crystal & space group & method & net magnetization [μ_B/atom] \\
\hline
LuCr$_2$Si$_2$ & I4/mmm & BLYP & 0.0 \\